Simulation summary

## PbAlIO6 in P312, #149
r²SCAN results
ΔE_hull: 0.0 meV atom⁻¹
cohesive energy of the solid: 4.17 eV/atom
crystal density: 6.27 g/cc
formation energy per atom including spin-orbit coupling: -1.372 eV/atom

## Li3CrV4O8 in C2/m
r2SCAN+U results
ΔE_hull: 10 meV atom⁻¹
crystal density: 4.59 g/cc

## CuAs2 in P2_1/c, #14
r²SCAN results
ΔE_hull: 4 meV atom⁻¹
cohesive energy of the solid: 3.22 eV/atom
crystal density: 6.08 g/cc
expt.: density 5.97 g/cm³ (paxite, calculated from X-ray cell)

## ScSbO3 in C2/c, #15
r²SCAN results
ΔE_hull: 74 meV atom⁻¹
cohesive energy of the solid: 5.58 eV/atom
crystal density: 5.12 g/cc
formation energy per atom including spin-orbit coupling: -2.551 eV/atom